r²SCAN predicts that Ga₆NiSr in P4/mmm, No. 123 has an interband part of Im ε(ω) at a photon energy of 0.5 eV of 61, an interband part of Im ε(ω) at a photon energy of 0.75 eV of 50, an interband part of Im ε(ω) at a photon energy of 1 eV of 35, an interband part of Im ε(ω) at a photon energy of 1.25 eV of 22, an interband part of Im ε(ω) at a photon energy of 1.5 eV of 17 and an interband part of Im ε(ω) at a photon energy of 2 eV of 21.
r²SCAN gives In2W3O12 in Pbcn a Froehlich coupling parameter of the electron polaron of 8.37 and a mean polar LO phonon energy of 50 meV.
r²SCAN predicts that V₃Nb₃Sb₂ in Pmm2, No. 25 has an average Bader volume of Nb of 16.3 Å3, an average Bader volume of V of 13.0 Å3 and an average Bader volume of Sb of 23.1 Å3.
r²SCAN gives a (0 1 0) slab of ZnScY in Pnma, No. 62 (remark: on (010), nearest to Sc) an energy barrier for NH₃ dissociation from the molecularly adsorbed state (r²SCAN) of 0.42 eV, a r2SCAN energy of NH₃ fragments coadsorbed on neighboring sites of -3.55 eV and a transition-state (TS) energy for NH₃ splitting at the r2SCAN level of -0.585 eV.
r²SCAN predicts that Hf₅K₄O₁₂ in P-3m1, No. 164 has an electronic contribution to the dielectric constant from r2SCAN of 3.67.
r²SCAN predicts that AlIrRuCr in F-43m, No. 216 has an abs(m_spin) on Cr (SOC) of 2.30 Bohr magnetons.
PBE0 gives Ti on Zr's site next to a vacancy of Zr in monoclinic ZrO2 in P21/c (remark: the host may rearrange around Ti_Zr–v_Zr(-2); Ti_Zr–v_Zr can rearrange into a lower defect) a charge-state transition level (2-/4-) referenced to the VBM of 2.39 eV.
r²SCAN gives NiAlCr4S8 in F-43m a maximum phonon frequency of 449 cm-1, a highest zone-centre LO frequency of 441 cm-1, a centroid of the phonon DOS of 262 cm-1, a Θ_D from the first moment of the phonon DOS of 503 K, a largest frequency gap in the phonon band structure of 8 cm-1 and a vibrational zero-point energy of 48.7 meV/atom.
GGA-PBEsol predicts that Ta2NbTi3C3 in P3m1 has a lowest zone-center optical phonon frequency (negative if imaginary) of -73.32 cm-1.
r²SCAN gives Zn₄Pd₂Ir in I4/mmm, No. 139 a shear modulus of 61.0 GPa, a tensile modulus of 162 GPa, a ν of 0.32, a density ρ of 10.4 g cm⁻³, a bulk modulus of elasticity of 153 GPa and a universal anisotropy factor A_U of 1.0.
HSE06 predicts that Zr on Ca's site in perovskite CaZrS3 in Pnma (remark: further charges may be stable) has a charge-state transition level (2+/+) referenced to the VBM of 1.97 eV and a charge-state transition level (2+/+) under the CBM of 0.06 eV.
r²SCAN gives the (20-1) surface of Ca2NbN3 in C2/c (ending in N over Ca2NbN) a theoretical energy gap at the surface of 1.44 eV.